Computed values

BeCd3Se4 (I-42m) was studied in PBEsol+D3(BJ), where its volume of the conventional unit cell equals 384.8 Å³, its number of atoms in the cell equals 16 and its volume per atom equals 24.05 Å³.
Within r²SCAN, CrFeRu2 (P4/mmm, tetragonal) is found to have a volume of the conventional unit cell of 52.08 Å³ and a number of atoms in the cell of 4.
Within rev-vdW-DF2, SnTeH2 (R-3m, rhombohedral) is found to have a volume of the conventional unit cell (hexagonal axes, 24 atoms) of 422.8 Å³.
Within PET-OMAD-S (machine-learned potential), AgP2 (P21/c, monoclinic) is found to have a volume of the conventional unit cell of 219.7 Å³, a number of formula units Z of 4 and a volume per atom of 18.31 Å³.